Simulation summary

crystal & space group & functional & result \\
\hline
orthorhombic germanium diarsenide (GeAs2) & Pbam & r²SCAN+rVV10 & conventional cell volume (24 atoms) 576.0 Å³ \\
tetragonal CsRb2ReO4 & P-42_1m & vdW-DF2 & conventional cell volume (16 atoms) 373.8 Å³ \\